Ba2Ag6In [P-3m1] by r2SCAN -> Vzz at the Ba nucleus -1.97 ×10²¹ V/m², EFG asymmetry (Ba) 0.00, absolute value of the nuclear quadrupole coupling constant of barium 11.2 MHz, highest-frequency Ba NQR line 5.62 MHz, Vzz at the Ag nucleus -4.95 ×10²¹ V/m², EFG asymmetry (Ag) 0.87
Hf(AsO4)F [C2/m] by r2SCAN -> electron effective mass me* along the b direction 0.99 m0, me* at 4° from [101] 1.0 m0, me* at 15° from [10−1] 1.4 m0
film of Fe (110) on PbO (100) by r2SCAN+rVV10 -> shortest distance across the interface 2.74 Å, interface dipole 1.72 eV
Ti2Be2Ga [Cmmm] by r2SCAN -> magnetization M 0.00 μB/atom
double perovskite Sr2DyRuO6, at 600 K by r2SCAN -> phonon thermal conductivity (κph) 1.8 W/(m·K), kL (no isotope scattering) 1.8 W/(m·K), κ_lat (grain size 100 nm) 1.6 W/(m·K), phonon thermal diffusivity Dph 0.62 mm²/s, ρc_v 2.86 MJ/(m³ K), heat-capacity-weighted relative anharmonic linewidth (% of phonon frequency) 6.4
Nb [Im-3m] by r2SCAN -> Nb 4d partial density of states at the Fermi level per eV per Nb atom 1.22
TlPb4Sb3O13 [R3m] by r2SCAN -> mean Tl Bader volume 15.4 Å^3, mean Pb Bader volume 21.8 Å^3, mean Sb Bader volume 9.0 Å^3, mean O Bader volume 13.5 Å^3
Mo2O4(P2O7) [Pnma], S incorporated on the O sublattice (S_O), site 4c at 0.05 0.25 0.08 by r2SCAN with HSE06 band edges -> E(4+/3+) - E_VBM 1.77 eV, E_CBM - E(4+/3+) 2.45 eV
SrO2 [C2/c], (010) face, 3.8 Å film by mBEEF -> calculated band gap 3.08 eV
YAg2Sb2 [Cmcm] by r2SCAN -> avg. Im ε_inter for λ from 800 to 2500 nm 26
K3Sr2P [P-3m1] by r2SCAN -> E_form -0.50 eV per atom
Mg15Si [P-6m2] by r2SCAN -> interband ε2 at 3 eV 3.7, interband ε2 at 5 eV 0.69